[r²SCAN+rVV10] BaNdAgTe2Se in Cmcm: m_e*[100] = 0.33 m₀, effective mass of electrons along the crystallographic b axis = 0.68 m₀, electron effective mass m_e* along the c direction = 0.85 m₀
[r²SCAN+rVV10] hafnium disulfide in R-3m: ab-plane effective electron mass = 0.45 m₀, electron effective mass m_e* along the c direction = 1.6 m₀